Computed values

r²SCAN+rVV10 run on ordered Ba0.5Sr0.5Te (P4/mmm, tetragonal) finished: first moment of the normalized barium partial phonon density of states = 90 cm^-1, first moment of the normalized strontium partial phonon density of states = 93 cm^-1, first moment of the normalized tellurium partial phonon density of states = 85 cm^-1
r²SCAN+U run on PrCrTeO6 (P-31c, trigonal), calculated at 300 K finished: lattice heat conductivity = 7.7 W/mK, lattice thermal conductivity κ_pure of isotopically pure material = 7.8 W/mK, lattice thermal conductivity at a grain size of 100 nm = 5.6 W/mK, phononic thermal diffusivity = 3.3 mm²/s, ρc_v = 2.31 MJ/(m³ K), heat-capacity-weighted anharmonic linewidth (% of frequency) = 0.98
rev-vdW-DF2 run on gallium aluminum indium nitride (Ga4AlInN6) (Cmmm, orthorhombic), uniaxial strain ∥ [001]: +1.6%, transverse dimensions constant finished: total energy per atom referenced to zero strain = 2.439 meV per atom, uniaxial tensile stress (negative in compression) = 4.506 GPa
DFT (r2SCAN) run on manganese scandium zirconium sulfide (Mn2ScZrS6) (R3, rhombohedral) finished: compression modulus = 83 GPa
r²SCAN+SOC run on HgCd2S3 (Cmc21), electrons finished: peak thermoelectric power factor per relaxation time at room temperature = 1.4 ×10¹⁰ W/(m K² s), peak thermoelectric power factor per relaxation time at 600 K = 3.7 ×10¹⁰ W/(m K² s), peak thermoelectric power factor per relaxation time at 900 K = 6.7 ×10¹⁰ W/(m K² s)
r²SCAN+rVV10 with HSE06 band edges run on NaScO2(0001) grown on K2S(111) finished: valence band offset (film relative to the substrate) = -0.38 eV, conduction band offset (film relative to the substrate) = 2.05 eV
PET-MAD-S 1.6 (machine-learned potential) run on Ba4H4IBr3 (I4mm) finished: lowest optical phonon frequency at Γ (imaginary shown as negative) = 63.67 cm^-1
DFT (r2SCAN) run on MgSc2Te4 (Fd-3m) finished: magnetization M = 0.00 μ_B/atom
DFT (r2SCAN) run on chromium arsenide (CrAs2) (C2/m, monoclinic) finished: Cr-site Vzz = -1.09 ×10²¹ V/m², (Vxx − Vyy)/Vzz at the Cr site = 0.63, magnitude of CQ(Cr) = 3.96 MHz, frequency of the uppermost Cr NQR line = 2.10 MHz
DFT (r2SCAN) run on Eu2(CN2)Cl2 (C2/m, monoclinic), calculated at 300 K finished: frequency at 50% cumulative lattice thermal conductivity for 100 nm grains = 54 cm^-1, frequency at 90% cumulative lattice thermal conductivity for 100 nm grains = 113 cm^-1
r²SCAN+rVV10 run on Tl(0001) on Ni2B(101) (CuAl2 structure) finished: work of interfacial separation per unit area = 2.06 J m-2, interfacial work of adhesion (bounded above by 2γ of the metal) = 0.94 J m-2, wetting angle θ = 0 deg, separation between the metal and substrate slabs = 1.91 Å
DFT (r2SCAN) run on Ni3Cu2Zn4 (C2/m) finished: nickel 3d density of states at the Fermi energy per eV per nickel atom = 0.62, copper 3d density of states at the Fermi energy per eV per copper atom = 0.088, zinc 3d density of states at the Fermi energy per eV per zinc atom = 0.010
DFT (r2SCAN) run on Na3WO3F3 (R3, rhombohedral), uniaxial strain ∥ [0001]: +2.4%, transverse dimensions constant finished: average nearest-neighbor distance = 2.034 Å, shortest W nearest-neighbour distance = 1.771 Å, distance from tungsten to the furthest atom in its first coordination sphere = 1.771 Å
r²SCAN with HSE06 band edges run on CuAu-I Ga0.5Al0.5As, As-on-Al antisite defect finished: emission FWHM at room temperature for hole capture in charge state 0 = 0.20 eV
hybrid DFT (HSE06) run on gadolinium tungsten oxide (Gd2W4O15) (P-1, triclinic), (010) facet, outermost layer O, subsurface O and W, from the bulk band edges finished: surface electron affinity = 3.60 eV
DFT (r2SCAN) run on HfTi3Ru4 (Pmmm) finished: stiffness coefficient c11 = 433 GPa, stiffness coefficient c12 = 116 GPa, stiffness coefficient c13 = 117 GPa, stiffness coefficient c22 = 367 GPa, stiffness coefficient c23 = 183 GPa, stiffness coefficient c33 = 366 GPa